trigonal Sc₂Pt₃Sn (P-3m1, #164); r2SCAN; volume: 17.8 Å³/atom
rhombohedral Y₂Fe₁₇C₃ (R-3m, #166); PBEsol; current weighted mean free path at 300 K: 2.8 nm; currents spin polarisation towards the majority: 82 %
YInS2 (R-3m), on the lattice of ScInS2; optB88-vdW; lowest optical phonon at the zone centre (negative if imaginary): 63.28 cm⁻¹
K2ScNp3O12 (C2/m); r2SCAN+U; energy above hull: 92 meV/atom; density: 5.29 g/cm³
tetragonal Sc₂Ag₂Cu₂InGa (P-4m2, #115), 3 + 3 superlattice; PBEsol; density of states within about 0.4 eV of the Fermi level: 0.371 states/eV per atom
orthorhombic Ag₂GeSe₂S (Cmc2₁, #36); GW (G0W0 from r2SCAN); quasiparticle weight at valence top: 0.75; quasiparticle weight at conduction bottom: 0.77
PtCo2Si2 (P4/mbm); MACE-MPA-0 (machine-learned potential); lowest optical phonon at the zone centre (negative if imaginary): 49.59 cm⁻¹
hexagonal Hf₃Zr₃ZnBi₂ (P-62m, #189); r2SCAN; formation energy: -0.37 eV/atom
rhombohedral Na₂TlAsCl₆ (R3, #146); HSE06; calculated least direct gap: 3.80 eV; calculated band gap with spin-orbit coupling: 3.51 eV; calculated least direct gap with spin-orbit coupling: 3.54 eV
tetragonal AgMg₂AlS₄ (I-42m, #121); HSE06; calculated least direct gap: 3.78 eV; calculated band gap with spin-orbit coupling: 3.56 eV
B2 AuMg (Pm-3m), +1.5% biaxial strain in the (001) plane; HSE06 (remark: doubtful: the k-mesh, or the interpolation on it, may be too coarse); lowest optical phonon at the zone centre (negative if imaginary): 187.8 cm⁻¹
trigonal zirconium nitride (P-3m1, #164); PBEsol; density: 7.41 g/cm³; energy above competing phases: 37 meV/atom; states at Fermi level: 0.28 per eV per atom; vs experiment: ZrN (cubic, Fm-3m): density = 7.09 g/cm³ (298 K)